{"compound": "Mg3Pd4Al7", "space_group": "C2/m", "method": "r²SCAN", "permittivity at 633 nm (ε1)": -14, "permittivity at 633 nm (ε2)": 22}
{"compound": "ZrNiGa", "space_group": "P-62m", "system": "(10-10) surface, 17.7 Å film", "method": "GGA-PBEsol", "work function [eV]": 3.85}